Calculated properties

DFT (PBEsol) gives LuAuGe (P63mc) (+4.5% biaxial strain in the (0001) plane) a c-axis resistivity–mean free path product of 98.53 10⁻¹⁶ Ω m², a strain energy of 54.91 meV atom⁻¹ and a mean in-plane stress σ∥ (positive = tensile) of 9.297 GPa.
r2SCAN meta-GGA gives FeCo2Ni (Fm-3m) a largest site-resolved magnetic moment of 2.94 Bohr magnetons, a saturation magnetization of 1.87 T, an absolute spin polarisation at the Fermi level of 59 % and an energy advantage of parallel spin alignment over the best alternative arrangement of 198 meV per magnetic atom.
r2SCAN+rVV10 predicts that Hg(CNO)2 (R-3m, rhombohedral) (remark: without LO-TO splitting) has a highest Γ-point phonon frequency of 2314 1/cm.
r2SCAN with the coupling to phonons predicts that C54 TiGe2 (Fddd, orthorhombic) has a γ (r2SCAN) of 2.96 mJ/(mol K²).